Simulation summary

| Formula | Space group | Theory | Result |
|---|---|---|---|
| Ti3Ir2ZnC | #227 | DFT (PBEsol) | unit cell volume 1494 Å³; number of atoms in the cell 112 |
| Sn2S3 | #12 | rVV10 | unit cell volume 239.9 Å³; number of formula units Z 2; volume per atom 23.99 Å³ |